{"formula": "Ba2GeTe2S2", "sg": "P21/m, monoclinic", "case": "electron carriers", "xc": "HSE06+SOC", "absolute Seebeck coefficient S(T = 900 K) at doping level N = 1e+18 cm⁻³ [μV K⁻¹]": -614, "absolute Seebeck coefficient S(T = 900 K) at doping level N = 1e+19 cm⁻³ [μV K⁻¹]": -417, "absolute Seebeck coefficient S(T = 900 K) at doping level N = 1e+20 cm⁻³ [μV K⁻¹]": -228, "absolute Seebeck coefficient S(T = 900 K) at doping level N = 1e+21 cm⁻³ [μV K⁻¹]": -81}
{"formula": "C19H15O2P", "sg": "P-1, triclinic", "xc": "r2SCAN+rVV10", "energy separation between the two highest valence bands [eV]": 0.01}
{"formula": "LiEu2(CN2)Br3", "sg": "Fd-3m, cubic", "xc": "r2SCAN", "asymmetry parameter of the electric field gradient at C": 0.00, "Vzz(N) [×10²¹ V/m²]": 1.16, "asymmetry parameter of the electric field gradient at N": 0.00, "absolute value of eQV_zz/h at the nitrogen nucleus [MHz]": 0.571, "highest N NQR frequency [MHz]": 0.429, "Vzz(Br) [×10²¹ V/m²]": -3.12}
{"formula": "PbZn4S4Te", "sg": "R3m, rhombohedral", "xc": "HSE06", "volume [Å^3/atom]": 24.2}